DFT results

With r²SCAN+rVV10, we obtain for MgScTiCSn in Pmmm a unit cell volume (Z = 1) of 83.52 Å³ and a volume per atom of 16.70 Å³.
Calculations on Cu2ZrSeS2 in Pmma with HSE06 hybrid DFT yield a unit cell volume of 231.0 Å³ and a number of formula units Z of 2.
With SevenNet-l3i5 (machine-learned potential), we obtain for Cu₂ZnPbSe₃Te in Cm a unit cell volume of 416.9 Å³ and a number of atoms in the cell of 16.
With r2SCAN meta-GGA, we obtain for Sn₇SiO₁₆ in Immm a unit cell volume of 553.0 Å³ and a number of formula units Z of 2.
Calculations on InGaPAs in R3m with MACE-MPA-0 (machine-learned potential) yield a unit cell volume (hexagonal axes) of 605.7 Å³ and a number of atoms in the cell of 24.
With PET-OMAD-S (machine-learned potential), we obtain for KRbTe in F-43m a unit cell volume of 566.9 Å³ and a number of atoms in the cell of 12.
Calculations on Zr4Mn5Ni3 in Amm2 with r2SCAN meta-GGA yield a unit cell volume (Z = 2) of 370.6 Å³.
Calculations on Ti3Zn6SiGe2 in C2/m with DFT (PBEsol) yield a unit cell volume of 341.0 Å³ and a number of formula units Z of 2.
With r2SCAN meta-GGA, we obtain for Ca₃Al₂Hf₂SiO₁₂ in I4₁22 a unit cell volume of 1920 Å³ and a number of atoms in the cell of 160.
Calculations on Hf3S5Te in R3 with rev-vdW-DF2 yield a unit cell volume (hexagonal axes) of 644.2 Å³ and a number of formula units Z of 3.
With r²SCAN+D3(BJ), we obtain for Na₂TlPO₄ in I4̄2m a unit cell volume of 227.1 Å³ and a number of formula units Z of 2.
Calculations on LaBi₃Te₆ in P2₁/m with HSE06 hybrid DFT yield a unit cell volume (Z = 2) of 723.6 Å³.
Calculations on cubic CsTaO₃ with r2SCAN meta-GGA yield a unit cell volume (Z = 1) of 69.45 Å³.
With SevenNet-l3i5+D3(BJ) (machine-learned potential), we obtain for InAlN₂ in P6̄m2 a unit cell volume of 50.32 Å³ and a number of formula units Z of 1.
With HSE06 hybrid DFT, we obtain for Co3Al4 in I4/mmm a unit cell volume of 179.6 Å³, a number of atoms in the cell of 14 and a volume per atom of 12.83 Å³.
With PET-OMat-S (machine-learned potential), we obtain for YFeB₂O₆ in R3̄ (remark: not the ground state) a unit cell volume (hexagonal axes, Z = 3) of 318.6 Å³.
With r2SCAN meta-GGA, we obtain for Sc₃AsTe in P2₁/m a unit cell volume of 226.6 Å³ and a number of formula units Z of 2.
Calculations on Li2PtAl in F-43m with r2SCAN meta-GGA yield a unit cell volume of 217.3 Å³ and a number of formula units Z of 4.
Calculations on WSiC2 in P3m1 with PET-OMat-S (machine-learned potential) yield a unit cell volume of 46.93 Å³ and a number of atoms in the cell of 4.
With r2SCAN meta-GGA, we obtain for HfP₂O₆ in P2₁ a unit cell volume of 256.5 Å³ and a number of atoms in the cell of 18.
With HSE03, we obtain for CuBiS₂ in I4̄2d a unit cell volume of 396.1 Å³ and a number of formula units Z of 4.
With BEEF-vdW, we obtain for La₂TaN₃O in Immm a unit cell volume (Z = 2) of 211.6 Å³.
Calculations on CsHS in I4/m with HSE06 hybrid DFT yield a unit cell volume of 645.4 Å³, a number of atoms in the cell of 24 and a volume per atom of 26.89 Å³.
Calculations on Ge₃Sb₂SeTe₅ in R3m with DFT-LDA yield a unit cell volume (hexagonal axes, Z = 3) of 904.7 Å³.